DFT results

| formula | symmetry | functional | result |
|---|---|---|---|
| Bi1 In2 Mg8 | C2/m | DFT-r2SCAN | modulus of the bismuth nuclear quadrupole coupling e²Qq/h 92.9 MHz; Bi NQR frequency ν_NQR (highest line) 14.7 MHz |
| Cu1 La1 Pd1 | P-6m2 | DFT-r2SCAN | modulus of the copper nuclear quadrupole coupling e²Qq/h 32.9 MHz; Cu NQR frequency ν_NQR (highest line) 16.4 MHz |
| Ca2 Cu1 Ni1 | P21/m | DFT-r2SCAN | modulus of the copper nuclear quadrupole coupling e²Qq/h 14.9 MHz; Cu NQR frequency ν_NQR (highest line) 8.37 MHz |
| C1 Co1 Cu1 La2 | P4/mmm | DFT-r2SCAN | modulus of the cobalt nuclear quadrupole coupling e²Qq/h 89.8 MHz; Co NQR frequency ν_NQR (highest line) 19.2 MHz; main component V_zz of the EFG tensor at Cu -0.51 ×10²¹ V/m²; quadrupole asymmetry parameter for copper 0.00; modulus of the copper nuclear quadrupole coupling e²Qq/h 2.74 MHz; Cu NQR frequency ν_NQR (highest line) 1.37 MHz |
| Cu1 Mg1 Rh1 Sr1 | R3m | DFT-r2SCAN | modulus of the copper nuclear quadrupole coupling e²Qq/h 30.2 MHz; Cu NQR frequency ν_NQR (highest line) 15.1 MHz |
| Ge1 Ru5 Ta2 | Pbam | DFT-r2SCAN | modulus of the germanium nuclear quadrupole coupling e²Qq/h 29.5 MHz; Ge NQR frequency ν_NQR (highest line) 4.81 MHz |
| In2 Ni3 Sn1 | P6/mmm | DFT-r2SCAN | modulus of the indium nuclear quadrupole coupling e²Qq/h 311 MHz; In NQR frequency ν_NQR (highest line) 51.8 MHz; main component V_zz of the EFG tensor at Sn 40.7 ×10²¹ V/m²; quadrupole asymmetry parameter for tin 0.00 |
| Rb2NaCmF6 | I4/m | DFT-r2SCAN | modulus of the sodium nuclear quadrupole coupling e²Qq/h 0.280 MHz; Na NQR frequency ν_NQR (highest line) 0.140 MHz |